Calculated properties

Compound	Symmetry	Case	Method	E_b of one added Mg atom [eV]	Insertion voltage for a single Mg atom [V]	Relaxation volume of one Mg interstitial [Å^3]	Change in total magnetization of the cell upon insertion of one Mg atom [μ_B]
Lu2W3O12	Pbcn	interstitial Mg	DFT-r2SCAN	-0.19	-0.09	-59.6	0.00
Hf2TiN3	I4/mmm	interstitial Mg	DFT-r2SCAN	-8.07	-4.04	16.7	0.00